First-principles data

With GFN1-xTB (tight binding), we obtain for SnGe₇ [I4̄2m] (remark: doubtful: the cell and its end members may not have kept one structure) an alloy formation energy referenced to the I41/amd phases of tin and germanium of -115.4 meV atom⁻¹.